{"formula": "Gd4ZrO4Se4", "sg": "C2/m", "case": "155Gd Mössbauer spectrum", "xc": "r²SCAN", "⟨δ⟩ relative to the SmPd3 source [mm/s]": 0.55}
{"formula": "c-BAs", "case": "+2.25% shear strain between [110] and [001]", "xc": "r²SCAN", "strain energy per atom [meV atom⁻¹]": 3.409, "shear stress σs [GPa]": 3.540}